Simulation summary

formula & symmetry & method & remark & result \\
\hline
HfO8PbZn4 & C2/m & r²SCAN & - & total magnetic moment 0.00 μB/formula unit \\
ClReS & C2/m & PBE & - & net moment 0.00 μB/formula unit \\
CuMnZn2 & P4/mmm & PBEsol & other calculations of this phase find no net moment & total spin moment per formula unit 2.73 μB \\
F4MoN2 & P-1 & rMS-RPBEl & other calculations of this phase find no net moment & total magnetic moment 2.00 μB/formula unit \\